DFT results

| Formula | Space group | System | Functional | Result |
|---|---|---|---|---|
| Pd6NiBi | P4/mmm | +1% uniaxial strain along [001] | PBEsol+DMFT | maximum long-time d-shell magnetic moment in the paramagnetic phase 0.800 Bohr magnetons; largest instantaneous d-shell moment m_inst 1.052 Bohr magnetons |
| KMnSbI6 | P312 | - | PBEsol+DMFT | maximum long-time d-shell magnetic moment in the paramagnetic phase 4.847 Bohr magnetons; largest instantaneous d-shell moment m_inst 4.862 Bohr magnetons |
| Co2NiTe6 | P-31m | sheet, 2 layers | PBEsol+DMFT | maximum long-time d-shell magnetic moment in the paramagnetic phase 0.075 Bohr magnetons; largest instantaneous d-shell moment m_inst 1.308 Bohr magnetons; QP mass enhancement 1.113 |
| Mo8Co | I4/mmm | - | PBEsol+DMFT | maximum long-time d-shell magnetic moment in the paramagnetic phase 1.209 Bohr magnetons; largest instantaneous d-shell moment m_inst 1.762 Bohr magnetons |
| CoAg5Al | I4mm | - | PBEsol+DMFT | maximum long-time d-shell magnetic moment in the paramagnetic phase 1.721 Bohr magnetons; largest instantaneous d-shell moment m_inst 1.881 Bohr magnetons |
| ScCo2Ga2 | I4/mmm | on the lattice of YCo2Ga2 | PBEsol+DMFT | maximum long-time d-shell magnetic moment in the paramagnetic phase 0.173 Bohr magnetons; largest instantaneous d-shell moment m_inst 1.446 Bohr magnetons; QP mass enhancement 1.327 |
| Y5NiSe4 | I4/m | +2.4% biaxial strain in the (001) plane, other dimensions held | PBEsol+DMFT | maximum long-time d-shell magnetic moment in the paramagnetic phase 0.039 Bohr magnetons; largest instantaneous d-shell moment m_inst 1.037 Bohr magnetons; QP mass enhancement 1.021 |
| ordered Zr1.5Ti1.5Ga | P-6m2 | on the lattice of Zr3Ti3Sn2 | PBEsol+DMFT | maximum long-time d-shell magnetic moment in the paramagnetic phase 0.279 Bohr magnetons; largest instantaneous d-shell moment m_inst 1.677 Bohr magnetons; QP mass enhancement 1.213 |
| LaMnGe | P4/nmm | - | PBEsol+DMFT | maximum long-time d-shell magnetic moment in the paramagnetic phase 2.512 Bohr magnetons; largest instantaneous d-shell moment m_inst 2.986 Bohr magnetons |
| Co3Al2 | P4/mmm | +1% biaxial strain in the (001) plane | PBEsol+DMFT | maximum long-time d-shell magnetic moment in the paramagnetic phase 1.554 Bohr magnetons; largest instantaneous d-shell moment m_inst 1.859 Bohr magnetons |
| ZrMnPt2 | I-4m2 | - | PBEsol+DMFT | maximum long-time d-shell magnetic moment in the paramagnetic phase 3.526 Bohr magnetons; largest instantaneous d-shell moment m_inst 3.684 Bohr magnetons |
| Fe13Ge3 | Pm-3m | Cr substitutional on Fe (Cr_Fe) (site 2 of 4), 1 in 26 | PBEsol+DMFT | maximum long-time d-shell magnetic moment in the paramagnetic phase 2.434 Bohr magnetons; largest instantaneous d-shell moment m_inst 2.659 Bohr magnetons |